First-principles data

- In2AlAg3Zr6 (Cmmm, orthorhombic): r2SCAN mean bond length at the In site for 12-fold coordination 3.090 angstrom